Sc6NpO12 in R-3 | r2SCAN | energy offset ΔE to the next same-spin valence band 0.66 eV | energy separation between the spin-up and spin-down valence-band maxima 0.62 eV
NaCa2MnCl8 in P2/m | r2SCAN+U+rVV10 | energy offset ΔE to the next same-spin valence band 0.00 eV
KCo(SeO4)2 in C2/m, monoclinic | r2SCAN+U | energy offset ΔE to the next same-spin valence band 0.03 eV
potassium lead magnesium chloride KPbMgCl6 in P-31c, trigonal | r2SCAN+rVV10 | energy offset ΔE to the next same-spin valence band 0.00 eV
TlPtH2Cl8 in C2/m | r2SCAN+rVV10 | energy offset ΔE to the next same-spin valence band 0.24 eV
CsCuIBr6 in P1 | r2SCAN+rVV10 | energy offset ΔE to the next same-spin valence band 0.02 eV
Tl2VBrCl5 in Imm2 | r2SCAN+U+rVV10 | energy offset ΔE to the next same-spin valence band 0.16 eV